{"formula": "umangite (Cu3Se2)", "xc": "r2SCAN+rVV10", "remark": "the magnetic order is undecided", "magnetic moment [μB per formula unit]": 0.53}
{"formula": "α-cobaltous iodide", "sg": "P-3m1", "xc": "MS2", "remark": "in its own antiferromagnetic order", "net magnetic moment [μB per formula unit]": 0.00}
{"formula": "Cs2AlVTe4", "sg": "C2", "xc": "PBEsol", "remark": "another spin order may be lower", "magnetic moment per formula unit [μB]": 2.0}
{"formula": "La2O2Sb", "sg": "Cmce", "xc": "r2SCAN", "net moment per formula unit [μB]": 0.00}